Computed values

## Cd3Zn2S3Se2 (R3m)
DFT (LDA) results
volume of the unit cell (hexagonal axes, 30 atoms): 701.7 Å³

## ZnNbHf2 (P4/mmm)
MS-B86bl results
volume of the unit cell: 75.05 Å³
number of formula units Z: 1

## Ir2Zr4N (Fd-3m)
DFT (r2SCAN) results
volume of the unit cell (Z = 16): 1917 Å³

## Al3InCd2O8 (R-3m)
DFT-PBEsol results
volume of the unit cell (hexagonal axes): 471.8 Å³
number of formula units Z: 3